Computed values

rhombohedral VBaF6 (space group R-3) was studied in TASK (remark: another spin order may be lower), where its magnetic moment equals 1.00 μB per formula unit.
orthorhombic Y2SrTe3Se3 (space group Pmmn) was studied in r²SCAN+rVV10, where its total magnetic moment equals 0.00 μB per formula unit.
Within optB88-vdW, cubic V2Si2O7 (space group Fd-3m) is found to have a total magnetic moment of 4.00 μB/formula unit.
hexagonal Co3Al (space group P-6m2) was studied in PBE (remark: another spin order may be lower), where its magnetic moment equals 4.06 μB per formula unit.
Zr6CoBi2 (space group P-62m) was studied in r²SCAN, where its total magnetic moment per formula unit equals 0.00 μB.
Zn3O2Se (space group P3) was studied in r²SCAN+rVV10, where its total spin moment equals 0.00 μB per formula unit.
rock-salt thulium mononitride was studied in PBEsol (remark: not the ground state), where its magnetic moment per formula unit equals 1.88 μB.
Heusler InNi2Mg was studied in PBEsol, where its magnetic moment per formula unit equals 0.00 μB.
Within r²SCAN, cubic Co16MoNb15Ge12Si4 (space group I-43m) is found to have a magnetic moment of 0.00 μB/formula unit.
tetragonal NbVO4 (space group I-4m2) was studied in LDA (remark: another spin order may be lower), where its total magnetic moment per formula unit equals 1.83 μB.
orthorhombic GaSc2Te (space group Cmcm) was studied in r²SCAN, where its net moment equals 0.00 μB/formula unit.
Within r²SCAN+rVV10, columbite-type nickel(II) niobate is found to have a magnetic moment per formula unit of 2.00 μB.
Within r²SCAN, tetragonal Pt2ErB2C (space group I4/mmm) (remark: 4f moments left out) is found to have a total spin moment of 0.00 μB/formula unit.
O3-type sodium thiochromite was studied in r²SCAN+rVV10, where its total magnetic moment per formula unit equals 3.0 μB.
tetragonal SnMn3As (space group P-4m2) was studied in r²SCAN, where its magnetic moment per formula unit equals 0.00 μB.
Within HSE06, monoclinic Au5AgPd3Mn2 (space group Cm) (remark: another spin order may be lower) is found to have a net magnetic moment of 9.26 μB/formula unit.
monoclinic Al5As3S3 (space group Cm) was studied in r²SCAN+rVV10, where its total spin moment equals 0.00 μB per formula unit.
orthorhombic Ta2TiO7 (space group Imma) was studied in r²SCAN+rVV10, where its magnetic moment equals 0.00 μB per formula unit.
magnesium monoxide was studied in PBE0, where its total magnetic moment equals 0.00 μB/formula unit.
hexagonal Cu2LaSi (space group P6_3/mmc) was studied in r²SCAN, where its total spin moment equals 0.6 μB/formula unit.
Na2Te2O7 (space group Imma) was studied in r²SCAN0, where its total magnetic moment equals 0.00 μB/formula unit.
monoclinic Ti3HBr5 (space group Cm) was studied in rev-vdW-DF2, where its net magnetic moment equals 0.00 μB/formula unit.
Within r²SCAN, tetragonal ZnPt6Sc (space group P4/mmm) is found to have a total magnetic moment of 0.00 μB/formula unit.
tetragonal MnSc2S4Cl2 (space group I4/mmm) was studied in PW91 (remark: another spin order may be lower), where its total magnetic moment equals 2.98 μB/formula unit.
Within LDA, monoclinic Zn6Cd4Ba5O15 (space group C2/m) is found to have a magnetic moment per formula unit of 0.00 μB.
orthorhombic Pt3Ir2W3 (space group Amm2) was studied in r²SCAN, where its total spin moment equals 0.00 μB/formula unit.
Within PBE, trigonal Co2CdO3 (space group P3m1) (remark: not the ground state) is found to have a total moment μ_tot of 5.94 μB per formula unit.
Within r²SCAN, orthorhombic Mn2LuKO6 (space group Cmmm) is found to have a M_tot per f.u. of 0.00 Bohr magnetons.
triclinic MoW7SnMg23O48 (space group P1) was studied in r²SCANh, where its M_tot per f.u. equals 0.00 Bohr magnetons.
NdCuCl4 (space group I41/a) was studied in r²SCAN+rVV10 (remark: 4f moments left out), where its magnetic moment per formula unit equals 0.00 μB.
MnNiF6 (space group R-3) was studied in TASK, where its M_tot per f.u. equals 5.00 Bohr magnetons.
Sm4EuNi3C (space group Pmmm) was studied in r²SCAN (remark: 4f moments left out), where its magnetic moment equals 0.00 μB per formula unit.